Computed values

r2SCAN predicts that orthorhombic NaCuHfS$_3$ [Cmcm, No. 63] has a conventional cell volume of 463.2 Å³, a number of formula units Z of 4 and a volume per atom of 19.30 Å³.
PET-MAD-S 1.6 (machine-learned potential) predicts that cubic Li$_2$AgSb [F-43m, No. 216] has a unit-cell volume of 289.5 Å³ and a number of formula units Z of 4.
r2SCAN gives trigonal NdSbSiO$_6$ [P312, No. 149] a volume of the unit cell (Z = 1) of 110.7 Å³.
rVV10 gives triclinic C$_5$H$_4$N$_2$O$_3$S$_2$ [P-1, No. 2] a unit cell volume (Z = 2) of 348.4 Å³ and a volume per atom of 10.89 Å³.